Calculated properties

Within r2SCAN+rVV10, orthorhombic antiperovskite Ba$_3$SiO is found to have a ρ of 4.99 g/cc, an E$_{hull}$ (compound itself excluded from the hull) of -32 meV per atom and an energy of cohesion of 4.32 eV per atom.
NpNaO$_3$ (space group No. 62) was studied in DFT-r2SCAN, where its ρ equals 7.30 g/cc and its energy of cohesion equals 5.73 eV per atom.